According to r2SCAN+rVV10, La5Ge2Se2 (space group Cmce) has an energy above hull of 102 meV/atom, a cohesive energy of 5.29 eV/atom, a states at Fermi level of 0.60 per eV per atom, an unenhanced Sommerfeld coefficient of 12.78 mJ/(mol K²) and a density of 6.60 g/cm³.